Simulation summary

PuB2C in R-3m
functional: DFT-r2SCAN
shear modulus of elasticity: 124 GPa
Young's modulus E: 296 GPa
negative ratio of transverse to axial strain: 0.19
calculated density: 10 g/cm³
bulk modulus (K): 155 GPa
A^U: 0.57

SrGe2P2 in P42mc, Ge vacancy, site 4e at 0.33 0.5 0.37
functional: DFT-HSE06
E(2+/1+) - E_VBM: 0.06 eV
E_CBM - E(2+/1+): 1.06 eV
E(1+/0) - E_VBM: 0.18 eV
E_CBM - E(1+/0): 0.95 eV

a-Si0.88Sr0.07Ge0.05Ox
functional: r2SCAN with HSE06's shift
remark: a learned potential made the glass
calculated Tauc optical gap: 6.260 eV
real part of the refractive index at 633 nm: 1.484

BaCe2O2N2 in R-3m
functional: DFT-r2SCAN
shear modulus of elasticity: 37 GPa
Young's modulus E: 101 GPa

Ti2MnCoIr2Ga2 in P-4m2, iridium-193 Mössbauer spectra
functional: DFT-r2SCAN
site-averaged isomer shift δ_IS (rel. to Ir metal): 0.71 mm/s

RbBiS2 in R-3m
functional: r2SCAN+rVV10
per cent change in a-axis length for a unit-cell volume change of 1 per cent: 0.33
% change in c per 1% change in cell volume: 0.33

BaNbVO6 in P3, mobile electrons
functional: HSE06 + SOC
remark: The electrons are so heavy that they may hop rather than move in bands, which the calculation assumes
Seebeck coefficient at 900 K and a carrier concentration of 1e+18 cm⁻³: -886 μV/K
Seebeck coefficient at 900 K and a carrier concentration of 1e+19 cm⁻³: -688 μV/K
Seebeck coefficient at 900 K and a carrier concentration of 1e+20 cm⁻³: -489 μV/K
Seebeck coefficient at 900 K and a carrier concentration of 1e+21 cm⁻³: -291 μV/K

Ba2ScZn3Sn4 in P-4m2
functional: DFT-r2SCAN
bare Drude plasma energy: 3.80 eV
minimum Drude plasma frequency over polarization directions: 1.26 eV
lowest plasmon energy ħω_pl: 11.38 eV
solar absorptivity of the opaque material: 46 %
daylight transmittance of a 10 nm film: 23 %
hyperbolic spectral bandwidth Δ(ħω): 0.36 eV

ScBr2I in C2/m
functional: vdW-DF2
directionally averaged hole effective mass (harmonic mean): 0.788 m_0

ordered Hf0.75Ti0.25P in P3m1
functional: DFT-r2SCAN
elastic tensor component C11: 232 GPa
elastic tensor component C12: 95.7 GPa
elastic tensor component C13: 104 GPa
elastic tensor component C33: 272 GPa
elastic tensor component C44: 137 GPa
elastic tensor component C14: 3.8 GPa

ordered Mg0.75Zn0.25Ag in I4/mmm
functional: DFT-r2SCAN
Ag–Zn nearest-neighbor distance: 2.78 Å
Mg–Ag nearest-neighbor distance: 2.78 Å

MoPd4 in I4/m, +3% isotropic strain within the (001) plane
functional: DFT-HSE06
calculated VBM–CBM gap: 0.00 eV

CrGeSe3 in P21/m
functional: r2SCAN + SOC
magnetocrystalline anisotropy K: 0.41 MJ/m³
magnetic anisotropy energy (MAE): 0.28 meV per magnetic atom

V2Ni5Pd5 in Pmmm
functional: DFT-r2SCAN
reflectance (589 nm): 71.80 %
index of refraction n for 589 nm light: 3.135
extinction coefficient κ (λ = 589 nm): 5.232
index of refraction n for 193 nm light: 1.076
extinction coefficient κ (λ = 193 nm): 1.967

Sr2P2S6 in P21/c, As on S's site, site 4e at 0.28 0.69 0.96, in the growth that favours it most
functional: r2SCAN with HSE06 band edges
defect formation energy at mid-gap: 1.37 eV

ScAlGe in Pnma
functional: DFT-r2SCAN
imaginary part of the interband dielectric function at 0.5 eV: 69
imaginary part of the interband dielectric function at 0.75 eV: 48
imaginary part of the interband dielectric function at 1 eV: 42
imaginary part of the interband dielectric function at 1.25 eV: 32
imaginary part of the interband dielectric function at 1.5 eV: 28
imaginary part of the interband dielectric function at 2 eV: 20

KAlH4P4O14 in P-1
functional: r2SCAN+rVV10
formation enthalpy: -2.23 eV per atom

BaCo(AsO4)2 in R-3
functional: r2SCAN+U
Weiss temperature θ_W: -13 K

ScHfFeCo in F-43m
functional: r2SCAN + SOC
orbital magnetic moment of iron with spins along c: 0.019 μ_B
orbital magnetic moment of cobalt with spins along c: 0.048 μ_B
Co orbital magnetic moment (spin quantization axis along a): 0.043 μ_B

Sr2Mg3O5 in Immm
functional: rigid-ion Morse (force field)
remark: without LO-TO splitting
ω_max(Γ): 632 cm^-1

Ti2Pd8Sb in C2/m
functional: DFT-r2SCAN
optical dielectric constant (real part, 633 nm): 2.7
imaginary permittivity ε″ at 633 nm: 25

strontia in P63/mmc
functional: EV93
calculated smallest valence-to-conduction band gap at the same k-point: 3.300 eV
observed: SrO (phase not stated): smallest direct gap 5.79 eV (2 K, at X)

PrTeI in Pmmn
functional: r2SCAN+rVV10
remark: 4f levels left out
E_above_hull: 36 meV atom⁻¹
calculated density: 5.73 g/cm³
ΔH_f (incl. SOC): -1.664 eV per atom

(101)-oriented Pd8In2Se surface in P4/mmm, half a plane of Pd termination above Pd and Pd
functional: DFT-r2SCAN
WF: 4.45 eV